Simulation summary

With r2SCAN+D3, we obtain for GdRh2 intermetallic (#227) a spin moment at the Gd site of 7.12 μ_B.
With r2SCAN0, we obtain for GdIn3 intermetallic (#221) a spin moment at the Gd site of 7.23 μ_B.